Simulation summary

Formula & Symmetry & Functional & Remark & Result \\
\hline
orthorhombic Ag₃F₈Pt & No. 21 & r2SCAN meta-GGA & - & volume of the unit cell (Z = 2) 420.7 Å³ \\
cubic ordered Mg₂Sn₀.₅Si₀.₅O₄ & No. 216 & r2SCAN meta-GGA & - & volume of the unit cell (56 atoms) 579.7 Å³ \\
trigonal C₃Ta₂Zr₄ & No. 156 & SevenNet-0 (machine-learned potential) & - & volume of the unit cell 144.7 Å³; number of formula units Z 1 \\
tetragonal AlO₄Sr₂ & No. 139 & r2SCAN meta-GGA & - & volume of the unit cell (Z = 2) 180.0 Å³; volume per atom 12.86 Å³ \\
monoclinic Cu₅Pd₆Pt & No. 10 & r2SCAN meta-GGA & - & volume of the unit cell (12 atoms) 163.4 Å³; volume per atom 13.62 Å³ \\
trigonal STeZn₂ & No. 156 & PET-MAD-S 1.6 (machine-learned potential) & - & volume of the unit cell 191.5 Å³; number of formula units Z 2 \\
monoclinic PdS₂Te₂Zr & No. 10 & DFT (PBEsol) & - & volume of the unit cell (Z = 1) 132.4 Å³; volume per atom 22.06 Å³ \\
HfGe & P63/mmc & r2SCAN meta-GGA & - & volume of the unit cell (Z = 2) 82.63 Å³ \\
orthorhombic GeHfTi₂ & No. 63 & r2SCAN meta-GGA & - & volume of the unit cell 283.0 Å³; number of atoms in the cell 16; volume per atom 17.69 Å³ \\
trigonal AsGa₃Sb₂ & No. 156 & r2SCAN meta-GGA & - & volume of the unit cell 161.1 Å³; number of formula units Z 1 \\
triclinic C₃₉H₃₁NO₄S & No. 1 & r²SCAN+rVV10 & - & volume of the unit cell (76 atoms) 741.8 Å³; volume per atom 9.760 Å³ \\
monoclinic AgAl₂CuSe₂Te₂ & No. 5 & r²SCAN+rVV10 & - & volume of the unit cell 409.8 Å³; number of atoms in the cell 16; volume per atom 25.61 Å³ \\
Pt6Se & R-3m & GFN1-xTB (tight binding) & - & volume of the unit cell (hexagonal axes, 21 atoms) 361.9 Å³ \\
RbVCl3 & P63/mmc & r2SCAN meta-GGA & not the ground state; doubtful: the run may have ended in a false, metastable or unconverged electronic or spin state & volume of the unit cell (Z = 2) 251.1 Å³ \\
monoclinic CsITe₃ & No. 5 & r2SCAN meta-GGA & - & volume of the unit cell (160 atoms) 6958 Å³ \\
orthorhombic GaN₄Sc₂Y & No. 25 & HSE06 hybrid DFT & - & volume of the unit cell 115.3 Å³; number of formula units Z 1 \\